Calculated properties

crystal  space group  theory  heat of formation [eV/atom]
Ba4B11O20F  #36  revPBE  -2.6